| formula | space group | functional | V/N [Å³ per atom] |
|---|---|---|---|
| Mo4CuGeC2 | P-6m2 | HSE06 | 13 |
| ScTi₂Al₅ | I4/mmm, no. 139 | r²SCAN | 17 |